Simulation summary

tetragonal Co<sub>3</sub>ZnIn<sub>2</sub> (space group #123) / DFT-r2SCAN / unscreened plasma energy of free electrons: 3.10 eV / lowest plasmon: 13.04 eV / sunlight absorbed by an opaque piece: 47 % / daylight through a 10 nm film: 24 % / mean interband ε2 from 800 to 2500 nm: 26